Calculations on InAlP₂ (indium aluminum phosphide) [I4̄2d] with r2SCAN+rVV10 yield a volume of the unit cell of 364.0 Å³, a number of formula units Z of 4 and a volume per atom of 22.75 Å³. Calculations on PbRhCl₆ (lead rhodium chloride) [R3̄m] with PBEsol (remark: doubtful) yield a volume of the conventional unit cell (hexagonal axes) of 764.2 Å³ and a number of atoms in the cell of 24. Calculations on the Ba-Zn-Ga compound BaZn₂Ga₃ [P6/mmm] with r2SCAN yield a unit-cell volume of 123.8 Å³ and a number of formula units Z of 1. Calculations on wurtzite InP with AM05 yield a unit-cell volume of 103.8 Å³, a number of atoms in the cell of 4 and a volume per atom of 25.94 Å³. Calculations on In₃SeS [P2/m] with optB88-vdW yield a cell volume V of 266.9 Å³ and a number of atoms in the cell of 10. Calculations on ZrSe₃ (zirconium selenide) [P2₁/m] with HSE06 yield a unit cell volume (Z = 2) of 203.0 Å³ and a volume per atom of 25.38 Å³. Calculations on Tl₃InP₂Bi₂ [C2] with MACE-MPA-0 (machine-learned potential) yield a unit-cell volume of 539.6 Å³ and a number of atoms in the cell of 16. With PET-OMat-S (machine-learned potential), we obtain for In₃GaSb₂Bi₂ [Cm] a cell volume V of 586.5 Å³ and a number of atoms in the cell of 16. Calculations on MgCd2InPd6Si2 [R3m] with mBEEF yield a unit cell volume (hexagonal axes) of 580.4 Å³ and a number of formula units Z of 3. Calculations on BiTa₃O₉ (bismuth tantalum oxide) [P2₁/m] with r2SCAN yield a unit cell volume of 335.4 Å³ and a number of formula units Z of 2. With PET-OMat-S (machine-learned potential), we obtain for Si₇C [P4̄3m] a conventional cell volume of 140.2 Å³, a number of formula units Z of 1 and a volume per atom of 17.52 Å³. With r2SCAN+rVV10, we obtain for Na₂PrErSe₄ (sodium praseodymium erbium selenide) [P2/m] a cell volume (Z = 1) of 207.8 Å³. Calculations on Ba₃Si₄S [I4/mcm] with r2SCAN yield a cell volume V (32 atoms) of 948.5 Å³. Calculations on C15 Mg₂La [Fd3̄m] with AM05 yield a cell volume V of 660.6 Å³, a number of formula units Z of 8 and a volume per atom of 27.52 Å³. Calculations on Cd₃HgS₄ (cadmium mercury sulfide) [Cm] with Stillinger-Weber (force field) yield a cell volume of 398.6 Å³, a number of formula units Z of 2 and a volume per atom of 24.91 Å³. With PBEsol, we obtain for LaScTa₂O₈ (lanthanum scandium tantalum oxide) [Cm] a unit-cell volume of 318.7 Å³ and a number of formula units Z of 2.